Calculated properties

GGA-PBE run on CsHgSb [P63/mmc] finished: unit cell volume = 254.4 Å³, number of atoms in the cell = 6
r2SCAN+rVV10 run on tetragonal AcCuSb₂ [I4/mmm, #139] finished: unit cell volume (16 atoms) = 424.5 Å³
r²SCAN run on trigonal Tl₂Ba₃PuO₉ [P3̄m1, #164] finished: unit cell volume (15 atoms) = 243.8 Å³
HSEsol run on monoclinic Ti₃Mo₂C₅ [C2/m, #12] finished: unit cell volume (Z = 2) = 195.4 Å³, volume per atom = 9.771 Å³
HSE run on monoclinic Ba₂ZnO₂BrCl [Cm, #8] finished: unit cell volume (14 atoms) = 342.5 Å³, volume per atom = 24.47 Å³
PET-OMat-S (machine-learned potential) run on monoclinic Ca₄Zn₂NiRu₃ [Cm, #8] finished: unit cell volume = 411.1 Å³, number of formula units Z = 2
PET-OMAD-S (machine-learned potential) run on cubic Ba₂TaNbO₆ [Fm3̄m, #225] finished: unit cell volume = 542.8 Å³, number of formula units Z = 4
PBE+D3(BJ) run on trigonal VReS₃Te [P3m1, #156] finished: unit cell volume (Z = 1) = 112.6 Å³